Simulation summary

| Formula | Space group | Theory | Result |
|---|---|---|---|
| Pt6Y2B | Fm-3m | vdW-DF2 | unit-cell volume 653.6 Å³; number of atoms in the cell 36 |
| Ti3WN4 | P-3m1 | LDA | unit-cell volume (8 atoms) 75.81 Å³ |
| Nb2TiHfN4 | P2/m | PBEsol | unit-cell volume 83.45 Å³; number of atoms in the cell 8; volume per atom 10.43 Å³ |
| C6H11NO2 | P21/c | r2SCAN+rVV10 | unit-cell volume (Z = 4) 615.2 Å³; volume per atom 7.690 Å³ |
| celestine (SrSO4) | Pnma | r2SCAN | unit-cell volume 308.1 Å³; number of atoms in the cell 24 |
| Cu2O4NF | Fdd2 | r2SCAN+rVV10 | unit-cell volume 697.0 Å³; number of formula units Z 8 |
| ordered AlAs0.2Sb0.8 | R3m | PBEsol | unit-cell volume (hexagonal axes) 840.6 Å³; number of atoms in the cell 30; volume per atom 28.02 Å³ |
| α-NdB3O6 | - | r2SCAN | unit-cell volume 406.4 Å³; number of formula units Z 4 |
| Zn3Sb2 | Pn-3m | AM05 | unit-cell volume 245.0 Å³; number of formula units Z 2; volume per atom 24.50 Å³ |
| AlGa6YN8 | P-42m | r2SCAN+SOC | unit-cell volume (16 atoms) 191.7 Å³; volume per atom 11.98 Å³ |
| Ca2PbF6 | P-3m1 | PBE | unit-cell volume 137.5 Å³; number of atoms in the cell 9 |
| BaSc3Sb2 | P4/nmm | PBE | unit-cell volume (12 atoms) 363.2 Å³; volume per atom 30.27 Å³ |